First-principles data

NiPdZn2 [P4/mmm] / r2SCAN / average net Bader charge per Ni atom: -0.15 e / average net Bader charge per Pd atom: -0.57 e / average net Bader charge per Zn atom: 0.36 e
Fe2Ni8Al [C2/m] / r2SCAN / shear modulus μ: 88.4 GPa / elastic modulus (E): 231 GPa / Poisson coefficient: 0.31 / ρ: 8.38 g/cm^3 / hydrostatic bulk modulus: 199 GPa / universal elastic anisotropy (AU): 1.3